Simulation summary

Within VASP (PBE), TiC/HfO2/SiO2 (t_HfO2 = 2.5 nm, t_SiO2 = 0.7 nm, O plane with 2 N, contact plane with 4 Al) is found to have a threshold voltage of -0.0605 V, a log10 of the gate leakage of -5.26 A/cm² and an effective work function of 4.15 eV.
P2OSF4 (space group P2_1/m, No. 11) was studied in r²SCAN+D4, where its calculated band gap equals 5.01 eV.